r²SCAN run on orthorhombic Nb-V-Rh-Ni compound Nb5VRhNi (space group Pmm2) finished: near-Fermi-level density of states (DOS, window half-width ≈ 0.2 eV) = 0.853 states/eV per atom
r²SCAN+rVV10 run on melt-quenched amorphous GeAsSe (atomic ratio Ge:As:Se = 34:26:40) (remark: a learned potential made the glass) finished: mass density (ρ) = 4.67 g/cc
r²SCAN run on trigonal yttrium hafnium nitride Y2HfN3 (space group P-3m1) finished: distance between the nearest hafnium and nitrogen atoms = 2.28 Å, distance between the nearest yttrium and nitrogen atoms = 2.39 Å
r²SCAN run on ferruccite (NaBF4) (space group Cmcm) finished: electron polaron coupling constant α = 4.60, electron polaron stabilization energy = 245 meV, conduction-band polaron mass = 2.0 m_e, ⟨ħω_LO⟩ = 50 meV